compound  space group  theory  average interband contribution to Im(ε) in the 800–2500 nm range
rhombohedral Hf2AuAl3  R-3m, no. 166  r²SCAN  33
orthorhombic La2Al3Ge4  Cmce, no. 64  r²SCAN  39